DFT results

| compound | space group | theory | result |
|---|---|---|---|
| (NH4)2PO3F·H2O | P21/c | r2SCAN+rVV10 | mean Bader charge (N) -1.23 e; mean Bader charge (H) 0.53 e; mean Bader charge (P) 3.87 e; mean Bader charge (O) -1.48 e; mean Bader charge (F) -0.85 e |
| orthorhombic TiCdCs2S4 | Fddd, no. 70 | r2SCAN+rVV10 shifted to the HSE06 gap | refractive index at 589 nm (along a) 2.23; refractive index at 589 nm (along b) 2.14; refractive index at 589 nm (along c) 2.12 |
| orthorhombic ZnRh6Fe5 | Immm, no. 71 | r2SCAN | field gradient Vzz (Zn) -0.30 ×10²¹ V/m²; field gradient's asymmetry (Zn) 0.34; quadrupole coupling size (Zn) 0.876 MHz; highest NQR line (Zn) 0.257 MHz |
| cubic SnNiRb2Br6 | Fm-3m, no. 225 | r2SCAN+U+rVV10 shifted to the HSE06 gap | refractive index at long wavelengths 2.19; electronic permittivity 4.81; refractive index at 589 nm 2.76; onset of direct absorption at 1 per μm 2.13 eV; calculated onset above band gap 0.13 eV; onset of direct absorption at 10 per μm 2.31 eV |